Within DFT (PBEsol), Pd3Si2 (R-3m) is found to have a formation energy per atom of -0.46 eV atom⁻¹. Sr3GeO5 (P4/ncc) was studied in HSE06 hybrid DFT, where its calculated Eg^dir equals 4.63 eV. Within r2SCAN meta-GGA, intermetallic Sc₃Ru₂Rh (P4/mmm, tetragonal) is found to have a plasma energy ħω_p of 6.10 eV, a vF,rms of 6.64 ×10⁵ m/s, a λ × ρ0 of 9.36 ×10⁻¹⁶ Ω m², a smallest principal plasma frequency of 5.92 eV, a maximum plasma energy ħω_p of 6.19 eV and a resistivity scaling figure of merit ρλ for the best axis of 8.93 ×10⁻¹⁶ Ω m². Within r2SCAN with HSE06 band edges, Tm on Ca's site in PbSb2O6-type CaSb2O6 (P-31m) (in the growth that favours it most) (remark: further charges may be stable) is found to have a ΔEf(q = +1) with the Fermi energy at the VBM of -2.98 eV. Within r2SCAN meta-GGA, the 119Sn Mössbauer spectrum of BaMgSn2 (Pnma) is found to have a mean IS (vs. CaSnO₃ or SnO₂) of 2.05 mm/s. Within r2SCAN+rVV10, Ag2BiSnTe4 (P2/m) is found to have a bulk modulus B of 58 GPa. Within r2SCAN meta-GGA, NaCuHgSnSe4 (I-4) (+1.2% biaxial strain in the (110) plane) is found to have a softest optical mode frequency at q = 0 (negative if unstable) of 32.16 cm-1. Within r2SCAN meta-GGA, intermetallic Ba₅Sr₂Au (Cmc2₁, orthorhombic) is found to have a formation energy per atom of -0.17 eV atom⁻¹.